DFT results

compound  symmetry  method  result
orthorhombic V3Cr3Mn2  No. 47  DFT-r2SCAN  cell volume V (8 atoms) 103.7 Å³; volume per atom 12.96 Å³
rhombohedral CaMg2Pd2Ge2  No. 166  DFT-r2SCAN  cell volume V (hexagonal axes, Z = 3) 407.0 Å³
alpha-BiB3O6  C2  PET-OMAD-S (machine-learned potential)  cell volume V (Z = 2) 232.9 Å³
AgMnCl4  R-3  r2SCAN+U  cell volume V (hexagonal axes, Z = 9) 1326 Å³; volume per atom 24.56 Å³
Fe2Co3Ni3  Pmmm  PET-OMat-S (machine-learned potential)  cell volume V 87.98 Å³; number of atoms in the cell 8
trigonal Ru2NiAl3  No. 164  DFT-PBEsol  cell volume V 75.99 Å³; number of formula units Z 1
Sm12Mn6Hg  Im-3  DFT-PBE  cell volume V (Z = 2) 973.6 Å³
monoclinic InCl3  No. 12  r2SCAN0  cell volume V (Z = 4) 447.2 Å³